Calculated properties

Compound	Symmetry	Functional	avg. spin mag. moment per Ag (own + induced) [μB]	avg. spin mag. moment per Ni (own + induced) [μB]
AgNiS2O8	C2/m	r²SCAN+U	1	2